Simulation summary

| Compound | Space group | Functional | Result |
|---|---|---|---|
| TiV6Mn2 | C2/m | GGA-PBEsol | unit cell volume 225.7 Å³; number of atoms in the cell 18; volume per atom 12.54 Å³ |
| GaBNSb | P3m1 | r²SCAN | volume of the unit cell (Z = 1) 60.31 Å³; volume per atom 15.08 Å³ |
| AuAlBrI3 | P1, No. 1 | LDA | unit-cell volume (6 atoms) 202.5 Å³ |
| LaNiGeN | P4/nmm | GGA-PBEsol | unit cell volume (8 atoms) 125.2 Å³ |
| Hf5CB4 | R-3m, No. 166 | MACE-MPA-0 (machine-learned potential) | unit cell volume (hexagonal axes) 419.0 Å³; number of formula units Z 3; volume per atom 13.97 Å³ |
| Tl2TiSi3O9 | P6_3/m, No. 176 | r²SCAN | cell volume (30 atoms) 407.4 Å³ |
| Rh4AlGa3Ge2 | Cm, No. 8 | GGA-PBEsol | unit cell volume 308.2 Å³; number of atoms in the cell 20; volume per atom 15.41 Å³ |
| Hg3ZnS2Se2 | P3m1, No. 156 | PET-MAD-S 1.6 (machine-learned potential) | unit cell volume 209.2 Å³; number of atoms in the cell 8 |